Calculated properties

Ba₂BiAlSe₅ (space group Cmc2₁, orthorhombic) by hybrid DFT (HSE06) => optical dielectric constant 6.68, refractive index (RI) 2.58, birefringence Δn 0.255, reflectivity below the band gap 0.195, electronic polarizability volume 41.7 Å³ per formula unit
Ba₆Pt₂Zn (space group P3̄1m, trigonal) by DFT (r2SCAN) => magnetization M 0.0 μ_B/atom
Gd₂Sn₂O₇ (110)/ErNiSb (110) heterointerface by r2SCAN+rVV10 with HSE06 band edges (remark: 4f levels left out) => valence-band edge of Gd₂Sn₂O₇ above that of ErNiSb -3.54 eV, conduction-band edge of Gd₂Sn₂O₇ above that of ErNiSb 0.61 eV
YPdP (space group P21/m) by DFT (r2SCAN) => maximum ρλ over the transport axes 260 ×10⁻¹⁶ Ω m²
Sc₆C₃As (space group P2₁/m, monoclinic) by DFT (r2SCAN) => number of electrons in occupied 3d states per Sc atom 1.8, number of electrons in occupied 2p states per C atom 3.5, C 2p-band center vs. E_F (occupied states) -2.54 eV, number of electrons in occupied 4s states per As atom 1.6, As 4s-band center vs. E_F (occupied states) -11.50 eV, number of electrons in occupied 4p states per As atom 4.1
Sr₂Cu₂Al(100) surface (space group Immm, orthorhombic) by DFT (r2SCAN) => surface energy per unit area 0.7 J/m^2
Ag₂InGaTe₄ (space group I4̄, tetragonal) by r2SCAN + spin-orbit coupling (remark: The undoped crystal's own electrons and holes change the coefficient by 10 μV/K or more up to 10¹⁸ per cm³ at 600 K and up to 10¹⁹ at 900 K, and the second set's often at heavier doping and lower temperature too. Those values hang on the gap, and on giving electrons and holes the same relaxation time. r2SCAN usually makes a gap too narrow. HSE06 gives these bands a gap of 0.93 eV) => S (undoped, τ ∝ 1/DOS, 300 K) -879 uV/K, S (undoped, τ ∝ 1/DOS, 600 K) -440 uV/K, S (undoped, τ ∝ 1/DOS, 900 K) -289 uV/K
C₄H₆N₃NaO₆ (space group P2₁/c, monoclinic) by r2SCAN+rVV10 => energy above the convex hull 153 meV/atom, cohesive energy of the solid 4.70 eV/atom, density 1.80 g/cm^3
SbAs (antimony arsenide) (space group R3m, rhombohedral) by r2SCAN+D4 => density 6.30 g/cm^3, energy above the convex hull of competing phases -8 meV/atom, Fermi-level density of states 0.09 per eV per atom [measured: SbAs (allemontite, R-3m): density = 6 g/cm³]
monolayer HfSe2 on Sc(0001) by r2SCAN+rVV10 (remark: the sheet didn't stay whole) => work per unit area to rigidly separate the interface 2.10 J/m^2, interfacial separation d_int 2.17 Å, contact work function 3.68 eV, shift of the vacuum level caused by the 2D overlayer 1.09 eV
Zr₄CoGe (space group P4/mcc, tetragonal) by r2SCAN + spin-orbit coupling => orbital magnetic moment of zirconium with spins along c -0.002 Bohr magnetons, Zr orbital magnetic moment (spin quantization axis along a) -0.003 Bohr magnetons, Co orbital magnetic moment (spin quantization axis along a) 0.029 Bohr magnetons
Ti6CTe (space group R-3m) by DFT (r2SCAN) => computed energy gap including spin-orbit interaction 0.00 eV
alpha-PdBi₂ by DFT (PBEsol) => K_0 67 GPa
Ba₂SrSb₂ (space group P2₁/c, monoclinic) by r2SCAN+rVV10 => B/G 3.21, longitudinal elastic wave velocity (v_l) 2.85 km s⁻¹, shear sound velocity 1.34 km s⁻¹, mean acoustic wave velocity 1.51 km s⁻¹, Debye temperature 127 K, κ_min 0.25 W m-1 K-1
Na₄CdU₃N₈ (space group R3̄m, rhombohedral) by DFT (r2SCAN) => heat of formation -1.0 eV/atom
B₂P₂O₇F₂ (space group P1̄, triclinic) by DFT (r2SCAN) => density 2.80 g/cm^3, energy above the convex hull of competing phases 25 meV/atom, cohesive energy of the solid 5.68 eV/atom